DFT results

With PET-MAD-S 1.6 (machine-learned potential), we obtain for InGaBP3 (Cm, #8) an average volume per atom of 18 Å3/atom. With r2SCAN+rVV10 with HSE06 band edges, we obtain for a P-3m1 MgCl2(0001)/I4_1/amd CaCrO4(100) junction a valence band discontinuity ΔE_v (positive if higher in the film) of -0.477 eV and a conduction band discontinuity ΔE_c (positive if higher in the film) of 2.96 eV. Calculations on C18H20N8NiO2 (P-1) with r2SCAN + spin-orbit coupling yield a valence-band spin splitting Δ_v of 0.00 meV, a coefficient α of the SOC-induced valence-band spin splitting of 0.00 eV Å, a SOC-induced conduction-band spin splitting of 0.00 meV and a spin-splitting coefficient α_CB of 0.00 eV Å. Calculations on Cs3LiPu2Br9 (P-3m1, #164) with r2SCAN+U yield a J_s of 0.23 T and a Fermi-level spin polarization of 100 %.